DFT results

- Na₇Bi₂Nb₅O₂₁ [R3], Cu in an interstitial position: r2SCAN meta-GGA binding energy of one added Cu atom -0.73 eV, volume that one added Cu atom takes up 28.6 Å³, change of the cell's net moment with one Cu atom added 1 μB